tetragonal I$_4$MnRa (I4$_1$/amd, No. 141) | r²SCAN+U+rVV10 | net spin moment: 0.00 μ_B/atom
orthorhombic As$_3$ScSr$_3$ (Cmce, No. 64) | r²SCAN | net spin moment: 0.00 μ_B/atom
monoclinic AmBiO$_3$ (C2/m, No. 12) | r²SCAN | net spin moment: 0.00 μ_B/atom
orthorhombic Fe$_6$Ti$_5$Zr (Cmmm, No. 65) | r²SCAN | net spin moment: 0.00 μ_B/atom
GeMoO4 (Pc) | r²SCAN | net spin moment: 0.00 μ_B/atom
tetragonal La$_2$MgY (I4/mmm, No. 139) | r²SCAN | net spin moment: 0.00 μ_B/atom
CrF2 (Pbca) | r²SCAN+U | net spin moment: 1.33 μ_B/atom
tetragonal GeRu$_2$V$_2$ (I4/mmm, No. 139) | r²SCAN | net spin moment: 0.00 μ_B/atom
monoclinic O$_6$Rb (C2/c, No. 15) | r²SCAN | net spin moment: 0.00 μ_B/atom
tetragonal AsKMn (P4/nmm, No. 129) | LDA (VWN) (remark: not the ground state) | net spin moment: 0.59 μ_B/atom
tetragonal AsTiZr (I4/mmm, No. 139) | r²SCAN | net spin moment: 0.00 μ_B/atom
Ba4MgIn3 (P4/mmm) | r²SCAN | net spin moment: 0.05 μ_B/atom
rhombohedral Cl$_6$In$_2$MnPb (R$\bar{3}$, No. 148) | r²SCANh | net spin moment: 0.50 μ_B/atom
NbFeRuGa (F-43m) | r²SCAN | net spin moment: 0.00 μ_B/atom
orthorhombic CsF$_6$MgNp (Imma, No. 74) | r²SCAN+U | net spin moment: 0.00 μ_B/atom
tetragonal PdTi$_2$V (P4$_2$/mmc, No. 131) | r²SCAN | net spin moment: 0.00 μ_B/atom
orthorhombic Cu$_5$GaZr$_6$ (Immm, No. 71) | r²SCAN | net spin moment: 0.30 μ_B/atom
trigonal Br$_6$HgNpPb (P$\bar{3}$1c, No. 163) | r²SCAN+rVV10 | net spin moment: 0.00 μ_B/atom
MgCoIrSn (F-43m), +3% biaxial strain in the (110) plane | vdW-DF-cx | net spin moment: 0.07 μ_B/atom
monoclinic C$_3$Re$_2$U$_2$ (C2/m, No. 12) | r²SCAN | net spin moment: 0.00 μ_B/atom
orthorhombic CaF$_8$Na$_2$W (Pmmm, No. 47) | r²SCAN+U | net spin moment: 0.17 μ_B/atom
tetragonal HfSi$_2$Y$_2$ (P4/mbm, No. 127) | r²SCAN | net spin moment: 0.28 μ_B/atom
Ba2RhHfO6 (Fm-3m) | r²SCAN | net spin moment: 0.10 μ_B/atom
monoclinic MoTaTi (C2/m, No. 12) | r²SCAN | net spin moment: 0.00 μ_B/atom
ZrFeH (Pmma) | PBEsol | net spin moment: 0.32 μ_B/atom
Ni5SiS2 (I4/mmm) | r²SCAN (remark: the magnetic order is undecided) | net spin moment: 0.00 μ_B/atom
rhombohedral vanadium ditelluride (R3m, No. 160), at the lattice parameters of TaTe$_2$ | LDA | net spin moment: 0.27 μ_B/atom
tetragonal Fe$_4$Ge$_2$Sc (P4$_2$/mnm, No. 136) | r²SCAN | net spin moment: 0.00 μ_B/atom
CaPt5Si2 (I4/mmm) | r²SCAN | net spin moment: 0.00 μ_B/atom
Hf$_4$O, (010)-oriented slab, approx. thickness 14 Å, Ti instead of the outermost Hf | HSE06 | net spin moment: 0.31 μ_B/atom
RuB, (11-20) film, about 7 Å thick, with Co for the outermost Ru | HSE06 | net spin moment: 0.19 μ_B/atom
triclinic As$_2$Cu$_3$O$_8$ (P$\bar{1}$, No. 2) | PBEsol (remark: not the ground state) | net spin moment: 0.19 μ_B/atom